{"formula": "kesterite-type CZTSe", "case": "(001) biaxial strain, ε = -2%", "xc": "PET-MAD-S 1.6 (machine-learned potential)", "energy relative to the unstrained cell [meV/atom]": 3.838, "mean in-plane stress, positive in tension [GPa]": -1.337}
{"formula": "nickel vanadium sulfide (NiV2S4)", "sg": "C2/m", "xc": "r²SCAN", "net magnetic moment [μB per atom]": 0.29}
{"formula": "zinc hafnium nitride (ZnHfN2)", "sg": "P3m1", "xc": "SevenNet-0 (machine-learned potential)", "formation energy [eV per atom]": -1.00}
{"formula": "barium protactinium oxide (BaPaO3)", "sg": "Pm-3m", "xc": "r²SCAN", "energy above hull [meV/atom]": 57, "cohesive energy [eV/atom]": 6.84, "density [g/cm³]": 7.64, "formation energy with spin-orbit coupling [eV/atom]": -3.449}
{"formula": "FeAl2V3O12", "sg": "C2/m", "xc": "r2SCAN+U", "density [g/cm³]": 3.82, "energy above competing phases [meV/atom]": 27}
{"formula": "C34H26O4", "sg": "P-1", "xc": "HSE06", "theoretical band gap [eV]": 1.85}
{"formula": "titanium diselenide", "sg": "Fd-3m", "xc": "r²SCAN", "elastic constant (C11) [GPa]": 73.5, "elastic constant (C12) [GPa]": 33.0, "elastic constant (C44) [GPa]": 33.2}
{"formula": "calcium ruthenium aluminum silicide (CaRuAl4Si2)", "sg": "P4/mmm", "case": "99Ru Mössbauer spectrum", "xc": "r²SCAN", "isomer shift against Ru metal (Ru) [mm/s]": -0.10, "quadrupole coupling (Ru) [mm/s]": -0.47, "field gradient Vzz (Ru) [×10²¹ V/m²]": -6.08, "field gradient's asymmetry (Ru)": 0.00}